r2SCAN gives Ba3Ir2Zn7 (space group I4/mmm) an electron occupation of the 5p subshell per barium atom of 6.0, a barycentre of the filled part of the Ba 5p band referenced to the Fermi energy of -14.28 eV, an electron occupation of the 5d subshell per iridium atom of 8.7, a barycentre of the filled part of the Ir 5d band referenced to the Fermi energy of -2.55 eV, an electron occupation of the 3d subshell per zinc atom of 10 and a barycentre of the filled part of the Zn 3d band referenced to the Fermi energy of -7.09 eV.
r2SCAN predicts that InYZr2 (space group P4/mmm) has an electron occupation of the 5p subshell per indium atom of 2.5 and a barycentre of the filled part of the In 5p band referenced to the Fermi energy of -2.03 eV.
r2SCAN predicts that CaO3Pd (space group P2_1/m) has an electron occupation of the 4d subshell per palladium atom of 7.9, a palladium 4d band centre (filled states only, valence band top at zero) of -4.07 eV, an electron occupation of the 2p subshell per oxygen atom of 5.0 and an oxygen 2p band centre (filled states only, valence band top at zero) of -3.00 eV.
r2SCAN gives CuPdSr (space group P-6m2) an electron occupation of the 4d subshell per palladium atom of 9.7, a barycentre of the filled part of the Pd 4d band referenced to the Fermi energy of -2.73 eV, an electron occupation of the 3d subshell per copper atom of 9.8 and a barycentre of the filled part of the Cu 3d band referenced to the Fermi energy of -2.59 eV.
r2SCAN predicts that Mg2AgIn3 (space group Pmm2) has an electron occupation of the 4d subshell per silver atom of 9.8, a barycentre of the filled part of the Ag 4d band referenced to the Fermi energy of -5.30 eV, an electron occupation of the 5s subshell per indium atom of 1.3, a barycentre of the filled part of the In 5s band referenced to the Fermi energy of -5.39 eV, an electron occupation of the 5p subshell per indium atom of 2.5 and a barycentre of the filled part of the In 5p band referenced to the Fermi energy of -3.04 eV.
r2SCAN+U predicts that CaFeNiO9P2 (space group Pnma) has an electron occupation of the 2p subshell per oxygen atom of 5.1 and an oxygen 2p band centre (filled states only, valence band top at zero) of -2.97 eV.
r2SCAN gives LaPd2Sn2 (space group C2/m) an electron occupation of the 5s subshell per tin atom of 1.4, a barycentre of the filled part of the Sn 5s band referenced to the Fermi energy of -7.71 eV, an electron occupation of the 5p subshell per tin atom of 2.8 and a barycentre of the filled part of the Sn 5p band referenced to the Fermi energy of -2.81 eV.
r2SCAN predicts that Ag3O4Sr (space group Pm-3n) has an electron occupation of the 4d subshell per silver atom of 9.4, a barycentre of the filled part of the Ag 4d band referenced to the Fermi energy of -4.34 eV, an electron occupation of the 2p subshell per oxygen atom of 5.1 and a barycentre of the filled part of the O 2p band referenced to the Fermi energy of -3.58 eV.
r2SCAN+U gives O8PbPuV2 (space group C2/m) an electron occupation of the 5f subshell per plutonium atom of 4.7, a plutonium 5f band centre (filled states only, valence band top at zero) of -1.64 eV, an electron occupation of the 3d subshell per vanadium atom of 2.9, a vanadium 3d band centre (filled states only, valence band top at zero) of -3.67 eV, an electron occupation of the 2p subshell per oxygen atom of 4.7 and an oxygen 2p band centre (filled states only, valence band top at zero) of -2.75 eV.
r2SCAN gives Ba2GaIn2 (space group C2/m) an electron occupation of the 4s subshell per gallium atom of 1.2, a barycentre of the filled part of the Ga 4s band referenced to the Fermi energy of -6.09 eV, an electron occupation of the 4p subshell per gallium atom of 2.6 and a barycentre of the filled part of the Ga 4p band referenced to the Fermi energy of -1.84 eV.
r2SCAN+rVV10 gives C32H28Br2CuN4 (space group P-1) an electron occupation of the 2p subshell per carbon atom of 2.8, a carbon 2p band centre (filled states only, valence band top at zero) of -5.24 eV, an electron occupation of the 4p subshell per bromine atom of 5.6 and a bromine 4p band centre (filled states only, valence band top at zero) of -1.23 eV.
r2SCAN+rVV10 gives Bi2NpRb2S6 (space group C2/m) an electron occupation of the 4p subshell per rubidium atom of 6.0, a rubidium 4p band centre (filled states only, valence band top at zero) of -10.81 eV, an electron occupation of the 6s subshell per bismuth atom of 2.0, a bismuth 6s band centre (filled states only, valence band top at zero) of -9.91 eV, an electron occupation of the 6p subshell per bismuth atom of 2.1 and an electron occupation of the 6d subshell per neptunium atom of 2.3.
r2SCAN gives InPt2Y (space group Amm2) an electron occupation of the 4d subshell per yttrium atom of 1.9, a barycentre of the filled part of the Y 4d band referenced to the Fermi energy of -3.51 eV, an electron occupation of the 5d subshell per platinum atom of 9.0, a barycentre of the filled part of the Pt 5d band referenced to the Fermi energy of -3.52 eV, an electron occupation of the 5s subshell per indium atom of 1.2 and a barycentre of the filled part of the In 5s band referenced to the Fermi energy of -6.29 eV.
r2SCAN+rVV10 predicts that BaYbPBr (space group R3m) has an electron occupation of the 5p subshell per barium atom of 5.9, a barycentre of the filled part of the Ba 5p band referenced to the Fermi energy of -14.19 eV, an electron occupation of the 5d subshell per ytterbium atom of 1.5, an electron occupation of the 4f subshell per ytterbium atom of 13.6, a barycentre of the filled part of the Yb 4f band referenced to the Fermi energy of -0.16 eV and an electron occupation of the 3p subshell per phosphorus atom of 4.4.
r2SCAN predicts that AgPbRhF6 (space group P42nm) has an electron occupation of the 4d subshell per silver atom of 9.9, a silver 4d band centre (filled states only, valence band top at zero) of -1.40 eV, an electron occupation of the 6s subshell per lead atom of 1.9, a lead 6s band centre (filled states only, valence band top at zero) of -6.04 eV, an electron occupation of the 6p subshell per lead atom of 0.6 and a lead 6p band centre (filled states only, valence band top at zero) of -5.22 eV.
r2SCAN+rVV10 gives C23H16 (space group P-1) an electron occupation of the 2p subshell per carbon atom of 3.1, a carbon 2p band centre (filled states only, valence band top at zero) of -5.24 eV, an electron occupation of the 1s subshell per hydrogen atom of 0.7 and a hydrogen 1s band centre (filled states only, valence band top at zero) of -5.74 eV.
r2SCAN predicts that Na3Ce2YS6 (space group C2/m) has an electron occupation of the 5d subshell per cerium atom of 1.7, an electron occupation of the 4f subshell per cerium atom of 1.2, a cerium 4f band centre (filled states only, valence band top at zero) of -0.36 eV, an electron occupation of the 4d subshell per yttrium atom of 1.7, an electron occupation of the 3p subshell per sulfur atom of 4.9 and a sulfur 3p band centre (filled states only, valence band top at zero) of -3.24 eV.
r2SCAN gives O6RbSbW (space group Ima2) an electron occupation of the 4p subshell per rubidium atom of 6.0, a rubidium 4p band centre (filled states only, valence band top at zero) of -8.68 eV, an electron occupation of the 5d subshell per tungsten atom of 3.1, a tungsten 5d band centre (filled states only, valence band top at zero) of -4.23 eV, an electron occupation of the 5s subshell per antimony atom of 0.6 and an antimony 5s band centre (filled states only, valence band top at zero) of -8.10 eV.
r2SCAN predicts that ordered Mg0.75Hg0.25O (space group Pmn2_1) has an electron occupation of the 5d subshell per mercury atom of 9.9, a mercury 5d band centre (filled states only, valence band top at zero) of -4.85 eV, an electron occupation of the 2p subshell per oxygen atom of 5.4 and an oxygen 2p band centre (filled states only, valence band top at zero) of -1.67 eV.
r2SCAN+rVV10 gives TbPaSe4 (space group C2/m) an electron occupation of the 5d subshell per terbium atom of 1.8, an electron occupation of the 6d subshell per protactinium atom of 2.7, an electron occupation of the 5f subshell per protactinium atom of 1.6, a protactinium 5f band centre (filled states only, valence band top at zero) of -1.32 eV, an electron occupation of the 4p subshell per selenium atom of 4.4 and a selenium 4p band centre (filled states only, valence band top at zero) of -1.95 eV.
r2SCAN+rVV10 gives C6H10BF4N3O2 (space group P2_1) an electron occupation of the 2p subshell per oxygen atom of 4.7, an oxygen 2p band centre (filled states only, valence band top at zero) of -2.52 eV, an electron occupation of the 2p subshell per nitrogen atom of 3.7, a nitrogen 2p band centre (filled states only, valence band top at zero) of -6.58 eV, an electron occupation of the 2p subshell per fluorine atom of 5.6 and a fluorine 2p band centre (filled states only, valence band top at zero) of -4.25 eV.
r2SCAN predicts that AsAu2Pd8 (space group P4/mmm) has an electron occupation of the 4d subshell per palladium atom of 9.3, a barycentre of the filled part of the Pd 4d band referenced to the Fermi energy of -2.42 eV, an electron occupation of the 5d subshell per gold atom of 9.7, a barycentre of the filled part of the Au 5d band referenced to the Fermi energy of -3.94 eV, an electron occupation of the 4s subshell per arsenic atom of 1.6 and a barycentre of the filled part of the As 4s band referenced to the Fermi energy of -12.40 eV.
r2SCAN+rVV10 predicts that CdCl4CsK (space group P2_1/m) has an electron occupation of the 5p subshell per cesium atom of 6.0, a cesium 5p band centre (filled states only, valence band top at zero) of -6.06 eV, an electron occupation of the 3p subshell per potassium atom of 6.0, a potassium 3p band centre (filled states only, valence band top at zero) of -11.35 eV, an electron occupation of the 4d subshell per cadmium atom of 10 and a cadmium 4d band centre (filled states only, valence band top at zero) of -6.56 eV.
r2SCAN predicts that Ba2InPd3Sn4 (space group P-4m2) has an electron occupation of the 5p subshell per barium atom of 6.0, a barycentre of the filled part of the Ba 5p band referenced to the Fermi energy of -13.51 eV, an electron occupation of the 4d subshell per palladium atom of 9.4, a barycentre of the filled part of the Pd 4d band referenced to the Fermi energy of -2.97 eV, an electron occupation of the 5s subshell per indium atom of 1.1 and a barycentre of the filled part of the In 5s band referenced to the Fermi energy of -6.08 eV.